DFT results

LaInGa₂ [P4/mmm]; r²SCAN; Im ε_inter at ħω = 3 eV: 6.9; Im ε_inter at ħω = 5 eV: 8.0
Cu₄AuAl [C2/m]; r²SCAN; Im ε_inter at ħω = 0.5 eV: 55; Im ε_inter at ħω = 0.75 eV: 33; Im ε_inter at ħω = 1 eV: 19; Im ε_inter at ħω = 1.25 eV: 11; Im ε_inter at ħω = 1.5 eV: 7.1; Im ε_inter at ħω = 2 eV: 5.3
Zr2Ni2Zn3 [C2/m]; r²SCAN; Im ε_inter at ħω = 0.5 eV: 62; Im ε_inter at ħω = 0.75 eV: 52; Im ε_inter at ħω = 1 eV: 36; Im ε_inter at ħω = 1.25 eV: 31; Im ε_inter at ħω = 1.5 eV: 28; Im ε_inter at ħω = 2 eV: 17
Pr₄Pd₁₀In₂₁ [C2/m]; r²SCAN; Im ε_inter at ħω = 0.5 eV: 78; Im ε_inter at ħω = 0.75 eV: 51; Im ε_inter at ħω = 1 eV: 38; Im ε_inter at ħω = 1.25 eV: 32; Im ε_inter at ħω = 1.5 eV: 29; Im ε_inter at ħω = 2 eV: 24
AuSn3P [P21/m]; r2SCAN+rVV10; Im ε_inter at ħω = 0.5 eV: 58; Im ε_inter at ħω = 0.75 eV: 48; Im ε_inter at ħω = 1 eV: 45; Im ε_inter at ħω = 1.25 eV: 35; Im ε_inter at ħω = 1.5 eV: 28; Im ε_inter at ħω = 2 eV: 23
SrPt3Ga4 [P4/mmm]; r²SCAN; Im ε_inter at ħω = 3 eV: 8.1; Im ε_inter at ħω = 5 eV: 6.3
Sc₃Ni₂Ge₃ [Cmcm]; r²SCAN; Im ε_inter at ħω = 3 eV: 14; Im ε_inter at ħω = 5 eV: 10
CrMnAl₂ [P4mm]; r²SCAN; Im ε_inter at ħω = 3 eV: 21; Im ε_inter at ħω = 5 eV: 9.9
La₅PtSb₂ [Pbam]; r2SCAN+rVV10; Im ε_inter at ħω = 3 eV: 9.2; Im ε_inter at ħω = 5 eV: 8.7
SrLaPd2Sb2 [P-3m1]; r2SCAN+rVV10; Im ε_inter at ħω = 0.5 eV: 22; Im ε_inter at ħω = 0.75 eV: 13; Im ε_inter at ħω = 1 eV: 9.6; Im ε_inter at ħω = 1.25 eV: 11; Im ε_inter at ħω = 1.5 eV: 17; Im ε_inter at ħω = 2 eV: 11
La₂Cu₅Ga₃ [Ibam]; r²SCAN; Im ε_inter at ħω = 0.5 eV: 112; Im ε_inter at ħω = 0.75 eV: 58; Im ε_inter at ħω = 1 eV: 39; Im ε_inter at ħω = 1.25 eV: 28; Im ε_inter at ħω = 1.5 eV: 18; Im ε_inter at ħω = 2 eV: 12
Ti₅CoNi₄ [P4/mmm]; r²SCAN; Im ε_inter at ħω = 3 eV: 22; Im ε_inter at ħω = 5 eV: 11
Rh₁₀GeAs₄ [R-3m]; r²SCAN; Im ε_inter at ħω = 0.5 eV: 32; Im ε_inter at ħω = 0.75 eV: 16; Im ε_inter at ħω = 1 eV: 16; Im ε_inter at ħω = 1.25 eV: 14; Im ε_inter at ħω = 1.5 eV: 12; Im ε_inter at ħω = 2 eV: 14
YCoC₂ [Cmcm]; r²SCAN; Im ε_inter at ħω = 3 eV: 11; Im ε_inter at ħω = 5 eV: 7.8
HfIr₂Si₂ [I4/mmm]; r²SCAN; Im ε_inter at ħω = 0.5 eV: 19; Im ε_inter at ħω = 0.75 eV: 21; Im ε_inter at ħω = 1 eV: 23; Im ε_inter at ħω = 1.25 eV: 24; Im ε_inter at ħω = 1.5 eV: 23; Im ε_inter at ħω = 2 eV: 15
Ca4RhPd2 [R-3m]; r²SCAN; Im ε_inter at ħω = 0.5 eV: 38; Im ε_inter at ħω = 0.75 eV: 74; Im ε_inter at ħω = 1 eV: 50; Im ε_inter at ħω = 1.25 eV: 26; Im ε_inter at ħω = 1.5 eV: 22; Im ε_inter at ħω = 2 eV: 12
Sr3InO [C2/c]; r2SCAN+rVV10; Im ε_inter at ħω = 0.5 eV: 30; Im ε_inter at ħω = 0.75 eV: 25; Im ε_inter at ħω = 1 eV: 21; Im ε_inter at ħω = 1.25 eV: 13; Im ε_inter at ħω = 1.5 eV: 11; Im ε_inter at ħω = 2 eV: 7.5
Zr₂Zn₃Ga₃ [Pmmm]; r²SCAN; Im ε_inter at ħω = 0.5 eV: 8.1; Im ε_inter at ħω = 0.75 eV: 8.8; Im ε_inter at ħω = 1 eV: 9.7; Im ε_inter at ħω = 1.25 eV: 12; Im ε_inter at ħω = 1.5 eV: 15; Im ε_inter at ħω = 2 eV: 19
LaNiAl₄ [Pmma]; r²SCAN; Im ε_inter at ħω = 3 eV: 17; Im ε_inter at ħω = 5 eV: 8.1
Mg₄Bi₃ [I-43d]; r2SCAN+rVV10; Im ε_inter at ħω = 0.5 eV: 36; Im ε_inter at ħω = 0.75 eV: 21; Im ε_inter at ħω = 1 eV: 20; Im ε_inter at ħω = 1.25 eV: 14; Im ε_inter at ħω = 1.5 eV: 20; Im ε_inter at ħω = 2 eV: 25
Mg₂In₅Bi₅ [C2/m]; r2SCAN+rVV10; Im ε_inter at ħω = 0.5 eV: 74; Im ε_inter at ħω = 0.75 eV: 59; Im ε_inter at ħω = 1 eV: 54; Im ε_inter at ħω = 1.25 eV: 51; Im ε_inter at ħω = 1.5 eV: 46; Im ε_inter at ħω = 2 eV: 34
Cu₆Zn₈Ge [R-3]; r²SCAN; Im ε_inter at ħω = 3 eV: 12; Im ε_inter at ħω = 5 eV: 5.6
Ba2Pd3CuGe4 [P-4m2]; r²SCAN; Im ε_inter at ħω = 0.5 eV: 68; Im ε_inter at ħω = 0.75 eV: 46; Im ε_inter at ħω = 1 eV: 28; Im ε_inter at ħω = 1.25 eV: 20; Im ε_inter at ħω = 1.5 eV: 23; Im ε_inter at ħω = 2 eV: 11
LaIr2GaGe [P4/nmm]; r²SCAN; Im ε_inter at ħω = 3 eV: 15; Im ε_inter at ħω = 5 eV: 9.0
SrPt₂O₄ [I4₁/a]; r²SCAN; Im ε_inter at ħω = 0.5 eV: 81; Im ε_inter at ħω = 0.75 eV: 18; Im ε_inter at ħω = 1 eV: 7.3; Im ε_inter at ħω = 1.25 eV: 4.8; Im ε_inter at ħω = 1.5 eV: 2.8; Im ε_inter at ħω = 2 eV: 0.90
La₄Mg₃Ga [P4/mmm]; r²SCAN; Im ε_inter at ħω = 0.5 eV: 61; Im ε_inter at ħω = 0.75 eV: 42; Im ε_inter at ħω = 1 eV: 36; Im ε_inter at ħω = 1.25 eV: 36; Im ε_inter at ħω = 1.5 eV: 26; Im ε_inter at ħω = 2 eV: 18
Y3RhZn2 [Cmmm]; r²SCAN; Im ε_inter at ħω = 3 eV: 10; Im ε_inter at ħω = 5 eV: 8.9
Nb₃Ru₂Ir [Cmmm]; r²SCAN; Im ε_inter at ħω = 3 eV: 29; Im ε_inter at ħω = 5 eV: 16
Sr₂RhPd₃Ga₄ [P-4m2]; r²SCAN; Im ε_inter at ħω = 0.5 eV: 89; Im ε_inter at ħω = 0.75 eV: 73; Im ε_inter at ħω = 1 eV: 38; Im ε_inter at ħω = 1.25 eV: 32; Im ε_inter at ħω = 1.5 eV: 22; Im ε_inter at ħω = 2 eV: 14
La₂Ni₃RhSb₄ [P-4m2]; r²SCAN; Im ε_inter at ħω = 0.5 eV: 50; Im ε_inter at ħω = 0.75 eV: 38; Im ε_inter at ħω = 1 eV: 29; Im ε_inter at ħω = 1.25 eV: 20; Im ε_inter at ħω = 1.5 eV: 21; Im ε_inter at ħω = 2 eV: 15
Y₄As₂TeSe [P2/m]; r2SCAN+rVV10; Im ε_inter at ħω = 3 eV: 7.0; Im ε_inter at ħω = 5 eV: 9.5
Sr₂AgSi₃ [Fmmm]; r²SCAN; Im ε_inter at ħω = 3 eV: 13; Im ε_inter at ħω = 5 eV: 7.2